Calculated properties

When Mg<sub>2</sub>CdZnSe<sub>4</sub> (I-42m, #121) is calculated with r2SCAN+rVV10, the isochoric heat capacity (50 K) is 67.2 J/(mol K), the isochoric heat capacity (100 K) is 126.4 J/(mol K), the isochoric heat capacity (200 K) is 173.6 J/(mol K), the isochoric heat capacity (298 K) is 186.4 J/(mol K), the isochoric heat capacity (600 K) is 196.0 J/(mol K) and the isochoric heat capacity (1000 K) is 198.4 J/(mol K).

When V<sub>4</sub>NiRu<sub>5</sub> (P4/mmm, #123) is calculated with r²SCAN, the energy above hull is 45 meV/atom, the cohesive energy is 5.73 eV/atom, the states at Fermi level is 0.78 per eV per atom, the unenhanced Sommerfeld coefficient is 18.3 mJ/(mol K²) and the density is 9.70 g/cm³.

When ZrPd<sub>12</sub>Cu<sub>6</sub> (R-3, #148) is calculated with r²SCAN, the energy above hull is 41 meV/atom, the cohesive energy is 4.35 eV/atom, the states at Fermi level is 0.41 per eV per atom, the unenhanced Sommerfeld coefficient is 18.2 mJ/(mol K²) and the density is 10.74 g/cm³.

We ran PBEsol+DMFT on TiAlSe (P4/nmm, #129) and found that its electronic heat capacity coefficient γ is 5.547 mJ/(mol K²).

When BaSi(PO<sub>4</sub>)<sub>2</sub> (C2/m, #12) is calculated with r²SCAN, the vibrational entropy (50 K) is 13 J/(mol K), the vibrational entropy (100 K) is 44 J/(mol K), the vibrational entropy (200 K) is 114 J/(mol K), the vibrational entropy (298 K) is 179 J/(mol K), the vibrational entropy (600 K) is 334 J/(mol K) and the vibrational entropy (1000 K) is 472 J/(mol K).

We ran r²SCAN on Mg8AuSn2 (Immm) and found that its energy above hull is 86 meV/atom, its cohesive energy is 2.36 eV/atom, its states at Fermi level is 0.24 per eV per atom, its unenhanced Sommerfeld coefficient is 6.3 mJ/(mol K²), its density is 4.34 g/cm³ and its formation energy with spin-orbit coupling is -0.221 eV/atom.

When Al<sub>2</sub>GeTe (I-42d, #122) is calculated with a learned potential, quasi-harmonic to first order, at constant pressure, without any electrons' part, on a structure that the potential relaxed and DFT didn't, the heat capacity at constant pressure at 300 K by a learned potential is 90.4 J/(mol K).

When Al<sub>4</sub>TiO<sub>8</sub> (C2/m, #12) is calculated with r²SCAN, the vibrational entropy (50 K) is 3 J/(mol K), the vibrational entropy (100 K) is 21 J/(mol K), the vibrational entropy (200 K) is 88 J/(mol K), the vibrational entropy (298 K) is 160 J/(mol K), the vibrational entropy (600 K) is 338 J/(mol K) and the vibrational entropy (1000 K) is 491 J/(mol K).

We ran r²SCAN on AgIr2S4 (Fd-3m) and found that its energy above hull is 20 meV/atom, its cohesive energy is 4.56 eV/atom, its states at Fermi level is 0.75 per eV per atom, its unenhanced Sommerfeld coefficient is 12.39 mJ/(mol K²), its density is 7.94 g/cm³ and its formation energy with spin-orbit coupling is -0.442 eV/atom.

When ordered Mg<sub>0.5</sub>Zn<sub>0.5</sub>Pd<sub>7</sub> (P4/mmm, #123) is calculated with r²SCAN, the energy above hull is 10 meV/atom, the cohesive energy is 4.00 eV/atom, the states at Fermi level is 1.26 per eV per atom, the unenhanced Sommerfeld coefficient is 23.84 mJ/(mol K²) and the density is 11.04 g/cm³.

We ran r²SCAN on Ti<sub>5</sub>ZnIn<sub>2</sub> (I4/mmm, #139) and found that its energy above hull is 68 meV/atom, its cohesive energy is 3.88 eV/atom, its states at Fermi level is 0.90 per eV per atom, its unenhanced Sommerfeld coefficient is 16.88 mJ/(mol K²) and its density is 6.23 g/cm³.

When a (110) slab of FeCo<sub>2</sub>Al<sub>3</sub> (P4/mmm, #123) (d<sub>slab</sub> = 6.0 Å) is calculated with PBEsol+DMFT, the electronic heat capacity coefficient γ is 101.88 mJ/(mol K²).

We ran r²SCAN on Cu2HfTe2Se (C2/m) and found that its isochoric heat capacity (50 K) is 60.6 J/(mol K), its isochoric heat capacity (100 K) is 111.6 J/(mol K), its isochoric heat capacity (200 K) is 138.0 J/(mol K), its isochoric heat capacity (298 K) is 144.0 J/(mol K), its isochoric heat capacity (600 K) is 148.2 J/(mol K) and its isochoric heat capacity (1000 K) is 149.4 J/(mol K).

We ran r²SCAN on SmOs<sub>2</sub>B<sub>2</sub> (Fddd, #70) (remark: 4f levels left out) and found that its energy above hull is 0.0 meV/atom, its states at Fermi level is 0.31 per eV per atom, its unenhanced Sommerfeld coefficient is 3.70 mJ/(mol K²), its density is 12.36 g/cm³ and its formation energy with spin-orbit coupling is -0.530 eV/atom.

When beta-Co is calculated with PBEsol+DMFT, the electronic heat capacity coefficient γ is 10.88 mJ/(mol K²). Experimentally, Co (P63/mmc) has a Sommerfeld coefficient of 4.73 mJ/(mol K²) (low-temperature specific heat).

We ran PBEsol+DMFT on Ta<sub>2</sub>Cr<sub>2</sub>AlC<sub>3</sub> (P6<sub>3</sub>/mmc, #194) and found that its electronic heat capacity coefficient γ is 19.360 mJ/(mol K²).

When Ni<sub>5</sub>Al<sub>3</sub>:Pt,Pb (3 Pt_Ni per 15 Ni sites, 4 Pb_Al per 9 Al sites) is calculated with r²SCAN (remark: it fails the test of stability), the volume change on forming from the elements is -8.48 %, the heat of formation is -0.248 eV/atom and the energy above competing phases is 0.19 eV/atom.

When V6Mn7 (R-3m) is calculated with r²SCAN, the energy above hull is 265 meV/atom, the cohesive energy is 3.84 eV/atom, the states at Fermi level is 0.76 per eV per atom, the unenhanced Sommerfeld coefficient is 23.3 mJ/(mol K²) and the density is 6.87 g/cm³.

When Ba<sub>4</sub>Ir<sub>3</sub>O<sub>10</sub> (P2<sub>1</sub>/c, #14) is calculated with r²SCAN, the isochoric heat capacity (50 K) is 94 J/(mol K), the isochoric heat capacity (100 K) is 184 J/(mol K), the isochoric heat capacity (200 K) is 296 J/(mol K), the isochoric heat capacity (298 K) is 350 J/(mol K), the isochoric heat capacity (600 K) is 401 J/(mol K) and the isochoric heat capacity (1000 K) is 416 J/(mol K).

When V<sub>2</sub>Te<sub>9</sub> (C2/c, #15) is calculated with r2SCAN+rVV10, the vibrational entropy (50 K) is 99 J/(mol K), the vibrational entropy (100 K) is 219 J/(mol K), the vibrational entropy (200 K) is 382 J/(mol K), the vibrational entropy (298 K) is 485 J/(mol K), the vibrational entropy (600 K) is 673 J/(mol K) and the vibrational entropy (1000 K) is 813 J/(mol K).

When Pd<sub>2</sub>CuGa (I4/mmm, #139) is calculated with r²SCAN, the energy above hull is 0.0 meV/atom, the cohesive energy is 4.23 eV/atom, the states at Fermi level is 0.23 per eV per atom, the unenhanced Sommerfeld coefficient is 2.20 mJ/(mol K²) and the density is 10.49 g/cm³.

We ran r²SCAN on B20 PtAl (P2<sub>1</sub>3, #198) and found that its vibrational entropy (50 K) is 6.6 J/(mol K), its vibrational entropy (100 K) is 20.6 J/(mol K), its vibrational entropy (200 K) is 44.8 J/(mol K), its vibrational entropy (298 K) is 62.0 J/(mol K), its vibrational entropy (600 K) is 95.2 J/(mol K) and its vibrational entropy (1000 K) is 120.2 J/(mol K).

When Cu<sub>2</sub>MnSe<sub>4</sub> (Imma, #74) is calculated with r²SCAN, the energy above hull is 50 meV/atom, the cohesive energy is 3.38 eV/atom, the states at Fermi level is 0.48 per eV per atom, the unenhanced Sommerfeld coefficient is 7.91 mJ/(mol K²) and the density is 5.98 g/cm³.

When GaAlPSb (P-4m2, #115) is calculated with PET-OMAD-S (machine-learned potential), the lowest optical phonon at the zone centre (negative if imaginary) is 55.54 cm⁻¹, the mean linear thermal expansion coefficient at 300 K is 6.910 10⁻⁶/K, the mean Grüneisen parameter at 300 K is 0.847, the heat capacity at constant pressure at 300 K is 90.36 J/(mol K) and the entropy at 298.15 K is 121.32 J/(mol K).

We ran r²SCAN on glassy W<sub>0.62</sub>Si<sub>0.38</sub> (remark: a learned potential made the glass) and found that its states at Fermi level is 0.49 per eV per atom and its bare Sommerfeld coefficient is 1.3 ×10⁻⁴ k_B/K per atom.

When BiTiGeO<sub>6</sub> (P-31c, #163) is calculated with r²SCAN, the energy above hull is 85 meV/atom, the cohesive energy is 5.12 eV/atom, the states at Fermi level is 0.28 per eV per atom, the unenhanced Sommerfeld coefficient is 6.03 mJ/(mol K²), the density is 6.75 g/cm³ and the formation energy with spin-orbit coupling is -1.963 eV/atom.

When NbCu<sub>3</sub> (P6<sub>3</sub>/mmc, #194) is calculated with PBEsol+DMFT, the electronic heat capacity coefficient γ is 12.476 mJ/(mol K²).

We ran r2SCAN+rVV10 on CsBa<sub>2</sub>Br<sub>5</sub> (P2<sub>1</sub>/c, #14) and found that its vibrational entropy (50 K) is 89.6 J/(mol K), its vibrational entropy (100 K) is 196.0 J/(mol K), its vibrational entropy (200 K) is 324.8 J/(mol K), its vibrational entropy (298 K) is 403.2 J/(mol K), its vibrational entropy (600 K) is 541.6 J/(mol K) and its vibrational entropy (1000 K) is 643.2 J/(mol K).

We ran GGA-PBEsol on half-Heusler LiAlSi and found that its mean linear thermal expansion coefficient at 300 K is 11.37 10⁻⁶/K, its mean Grüneisen parameter at 300 K is 1.109, its heat capacity at constant pressure at 300 K is 63.69 J/(mol K) and its entropy at 298.15 K is 60.87 J/(mol K).

When a (10-10) slab of Mg<sub>2</sub>Co<sub>3</sub>Ga (P6<sub>3</sub>/mmc, #194) (d<sub>slab</sub> = 8.4 Å) is calculated with PBEsol+DMFT, the electronic heat capacity coefficient γ is 85.44 mJ/(mol K²).

We ran r²SCAN on NbV<sub>2</sub>W (Fm-3m, #225) and found that its energy above hull is 80 meV/atom, its cohesive energy is 5.94 eV/atom, its states at Fermi level is 1.26 per eV per atom, its unenhanced Sommerfeld coefficient is 11.92 mJ/(mol K²), its density is 10.48 g/cm³ and its formation energy with spin-orbit coupling is -0.002 eV/atom.

When RbSn<sub>4</sub>S<sub>8</sub> (C2/m, #12) is calculated with r2SCAN+rVV10, the vibrational entropy (50 K) is 58 J/(mol K), the vibrational entropy (100 K) is 153 J/(mol K), the vibrational entropy (200 K) is 317 J/(mol K), the vibrational entropy (298 K) is 433 J/(mol K), the vibrational entropy (600 K) is 650 J/(mol K) and the vibrational entropy (1000 K) is 814 J/(mol K).